First-principles data

compound; space group; system; functional; remark; result
PbCd2ZnSe4; Pm; -; r²SCAN; -; heat of formation -0.7 eV/atom
CsCdP; P4/nmm; -; r2SCAN+rVV10; -; splitting of the top two valence bands 0.00 eV
Co1 Ga1 Pr1; #62; (100) slab, terminated by Pr over Co; r²SCAN; 4f moments left out; local magnetic moment of the topmost Co atoms 1.63 μB
Ga1 Ni1 Pt1 Sc1; #186; (10-10) slab, 3.6 Å thick film; HSE; -; calculated band gap 0.0 eV
GaGe2SbSe5; P3m1; -; rVV10; -; volume 25 Å³ per atom
Ag1 I2 O8 V1; #56; -; GGA-PBEsol; -; heat of formation -0.9 eV/atom
Cu1 Mg1 Pd1 Rh1; #216; -; r²SCAN; -; density of electronic states at ε_F 0.80 per eV per atom
VFe5Al2; I4/mmm; -; r²SCAN; -; "bare conduction-electron plasma energy E_p 4.11 eV; minimum unscreened plasma energy over polarizations 3.46 eV; lowest volume plasmon energy E_p 17.29 eV; solar energy absorption of an opaque layer 41 %; daylight transmission at 10 nm thickness 17 %; hyperbolic window width 0.00 eV"
silver(I) sulfate; #121; n-type conduction; HSE06 with spin–orbit coupling; -; "Seebeck coefficient (1e+18 cm⁻³ doping, 300 K) -406 uV/K; Seebeck coefficient (1e+19 cm⁻³ doping, 300 K) -215 uV/K; Seebeck coefficient (1e+20 cm⁻³ doping, 300 K) -70 uV/K"
Cs2 I5 V1; #42; -; r2SCAN+U+rVV10; -; size of the spin moment per vanadium atom with spin-orbit interaction included 1.99 μB
C3H6N2S; #14; under an applied pressure of 1 GPa; HSE06+D3(BJ); doubtful: the cells may differ in a second way, such as a distortion that only some of them made, so their differences needn't come from the stated change; calculated band gap 4.8 eV
TiSi2/CdS(000-1) interface; -; -; r2SCAN with HSE06 band edges; "this method failed a lab check: a barrier's change between two contacts on one III–V crystal; this method failed a lab check: a barrier's change between two nitrides or other such compounds on Si or Ge"; "n-type Schottky barrier 0.37 eV; p-type Schottky barrier 1.80 eV"
Cl2 Nb1 Se2; #2; temp. 600 K; r2SCAN+rVV10; -; "size of cubic forces relative to harmonic forces in per cent for classical thermal motion 22; 4ph percentage of the scattering rate of heat-carrying modes 10; coherences' conductivity κ_C as a percentage of total lattice thermal conductivity 6"
Ag1 Al2 Ba1 Si1; #107; -; PET-OMAD-S (machine-learned potential); -; minimum optical phonon frequency ω_min at the Γ point (imaginary modes negative) 103.7 cm^-1
manganese(II) tungstate; #2; -; GGA-PBEsol; "not the ground state; doubtful: two programs disagree under PBEsol"; total magnetic moment per atom 0.8 μB/atom
Ga1 Ni14 Zn1; #38; -; r²SCAN; -; "average Bader volume per Ni atom 10.8 Å^3; average Bader volume per Zn atom 10.4 Å^3; average Bader volume per Ga atom 11.1 Å^3"